Calculated properties

| Compound | Space group | Functional | Net moment [μB/formula unit] |
|---|---|---|---|
| barium cadmium selenide (Ba2CdSe3) | No. 62 | r2SCAN+rVV10 | 0.00 |